When Sc2NiPtP2 in P2_1/m, #11 is calculated with r²SCAN, the conventional cell volume is 177.7 Å³ and the number of formula units Z is 2.

We ran LDA on HfIr3 in Pm-3m and found that its conventional cell volume is 58.98 Å³ and its number of formula units Z is 1.

We ran r²SCAN on Ba3FeRuO8 in R3m, #160 and found that its cell volume V (hexagonal axes, Z = 3) is 623.8 Å³.

We ran PET-OMAD-S (machine-learned potential) on Sc4Zn3CdSn4 in Imm2 and found that its unit-cell volume is 477.1 Å³ and its number of formula units Z is 2.

When CrCdInF6 in P312, #149 is calculated with r²SCAN+rVV10, the cell volume V (9 atoms) is 149.5 Å³.

When Cd5Al2 in C2/c, #15 is calculated with r²SCAN, the unit-cell volume (28 atoms) is 578.7 Å³ and the volume per atom is 20.67 Å³.

We ran r²SCAN on Li5O2(OH) in P-1, #2 and found that its unit-cell volume (18 atoms) is 143.5 Å³ and its volume per atom is 7.970 Å³.

We ran r²SCAN on LiZnAsO4·H2O in Pna21 and found that its unit cell volume is 462.4 Å³ and its number of atoms in the cell is 40.

We ran r²SCAN on Nb8Si11As5 in P4mm, #99 and found that its unit cell volume (Z = 1) is 382.3 Å³.

When MnGa2Sb2 in Ibam, #72 is calculated with r²SCAN+rVV10, the volume of the conventional unit cell is 416.2 Å³, the number of formula units Z is 4 and the volume per atom is 20.81 Å³.

We ran PBE on CsAgO in I4/mmm and found that its cell volume (Z = 8) is 683.5 Å³.

We ran PET-MAD-S 1.6+D3(BJ) (machine-learned potential) on Mg2HgZnSe4 in I-42m and found that its unit cell volume is 410.8 Å³ and its number of formula units Z is 2.

When Ga3Te4 in Fd-3m is calculated with PET-MAD-S 1.6 (machine-learned potential), the cell volume V (56 atoms) is 1624 Å³ and the volume per atom is 29.01 Å³.

We ran HISS on CaSb2 in P2_1/m, #11 (remark: doubtful: it relaxed to a cell whose proportions differ from the given one's by over 8%) and found that its conventional cell volume (6 atoms) is 177.4 Å³ and its volume per atom is 29.57 Å³.

When L12 Ni3Fe in Pm-3m, #221 is calculated with EAM (force field), the volume of the unit cell (Z = 1) is 41.47 Å³.

We ran PBE+D3(BJ) on zinc-blende MoN and found that its unit cell volume is 98.32 Å³, its number of atoms in the cell is 8 and its volume per atom is 12.29 Å³.